First-principles data

When rhombohedral Pb2BaAs2 (R-3m) is calculated with r2SCAN+rVV10, the unit-cell volume (hexagonal axes) is 474.6 Å³, the number of atoms in the cell is 15 and the volume per atom is 31.64 Å³.
We ran DFT-PBEsol on orthorhombic TaTiO4 (Pmc21) and found that its unit-cell volume is 145.1 Å³ and its number of atoms in the cell is 12.
When rhombohedral Al3B2As5 (R3m) is calculated with PET-MAD-S 1.6 (machine-learned potential), the unit-cell volume (hexagonal axes, 30 atoms) is 576.9 Å³ and the volume per atom is 19.23 Å³.
We ran DFT-r2SCAN on rhombohedral LuNaO2 (R-3m) and found that its unit-cell volume (hexagonal axes) is 157.3 Å³, its number of formula units Z is 3 and its volume per atom is 13.11 Å³.
When orthorhombic Pt6Ti2HfMg3 (Cmmm) is calculated with MACE-MPA-0 (machine-learned potential) (remark: doubtful: it relaxed to a cell whose proportions differ from the given one's by over 8%), the unit-cell volume (Z = 2) is 393.0 Å³.
We ran WC on zinc-blende ZnO and found that its unit-cell volume (Z = 4) is 94.58 Å³ and its volume per atom is 11.82 Å³.
We ran PET-OMat-S (machine-learned potential) on hexagonal EuGe3 (P63/mmc) and found that its unit-cell volume is 175.7 Å³ and its number of atoms in the cell is 8.
We ran DFT-r2SCAN on trigonal Sn3Au3CuIn2 (P3m1) and found that its unit-cell volume is 205.9 Å³ and its number of atoms in the cell is 9.